Calculated properties

With PET-OMat-S (machine-learned potential), we obtain for Sr2CuPd3P4 (space group P-4m2) (-3% biaxial strain in the (001) plane) a total energy per atom referenced to zero strain of 12.85 meV/atom and an average of the two in-plane principal stresses (tension taken as positive) of -3.864 GPa.
Calculations on KAc2Cl7 (space group R-3m, No. 166) with r²SCAN+rVV10 yield a minimum Ac–Cl interatomic distance of 2.84 Å and a minimum K–Cl interatomic distance of 3.20 Å.